crystal; space group; case; theory; frequency below which heat is carried in 100 nm grains (50%) [cm-1]; frequency below which heat is carried in 100 nm grains (90%) [cm-1]
BaScSe₂F; P4/mmm; at 600 kelvin; DFT-r2SCAN; 137; 248